chalcopyrite CuGaSe2 (300 K) was studied in r²SCAN, where its lattice thermal conductivity equals 8.3 W/(m K), its isotopically pure lattice thermal conductivity equals 8.4 W/(m K), its lattice thermal conductivity in 100 nm grains equals 3.1 W/(m K), its lattice thermal diffusivity equals 4.6 mm²/s, its isochoric heat capacity equals 1.80 MJ/(m³ K) and its heat capacity weighted anharmonic linewidth percent of frequency equals 1.7.

Ba4Al5 (P63/mmc, #194) was studied in r²SCAN, where its rms displacement along one axis at 0 K (Ba) equals 0.044 Å and its rms displacement along one axis at 0 K (Al) equals 0.060 Å.